First-principles data

Ca-Ru-Cu compound Ca3RuCu2 (space group Cmcm); PET-MAD, harmonic, at constant volume, on a structure that the potential relaxed and DFT didn't; harmonic phonon heat capacity at 298 K calculated with a machine-learned potential 143.4 J/(mol K)
titanium aluminum phosphide (Ti3AlP4) (space group P3m1); PET-MAD, harmonic, at constant volume, on a structure that the potential relaxed and DFT didn't; harmonic phonon heat capacity at 298 K calculated with a machine-learned potential 169.6 J/(mol K)
manganese tungsten oxide (Mn3WO6) (space group R-3); a learned potential, harmonic, at constant volume, without any electrons' part, on a structure that the potential relaxed and DFT didn't; harmonic phonon heat capacity at 298 K calculated with a machine-learned potential 199 J/(mol K)
Sc2GeS5 (space group C2/m); a learned potential, harmonic, at constant volume, on a structure that the potential relaxed and DFT didn't; harmonic phonon heat capacity at 298 K calculated with a machine-learned potential 176.0 J/(mol K)
hafnium silicide (Hf2Si) (space group I4/mcm); a learned potential, harmonic, at constant volume, on a structure that the potential relaxed and DFT didn't; harmonic phonon heat capacity at 298 K calculated with a machine-learned potential 69.0 J/(mol K)
FeZrF7 (space group Fddd); PET-OMat, harmonic, at constant volume, on a structure that the potential relaxed and DFT didn't; harmonic phonon heat capacity at 298 K calculated with a machine-learned potential 188.1 J/(mol K)
zirconium gallium nitride (Zr2GaN) (space group P6_3/mmc), element: Ga; a learned potential, harmonic, at constant volume, without any electrons' part, on a structure that the potential relaxed and DFT didn't; harmonic phonon heat capacity at 298 K calculated with a machine-learned potential 85.2 J/(mol K)
columbite-type NiNb2O6; a learned potential, harmonic, at constant volume, without any electrons' part, on a structure that the potential relaxed and DFT didn't; harmonic phonon heat capacity at 298 K calculated with a machine-learned potential 166.5 J/(mol K)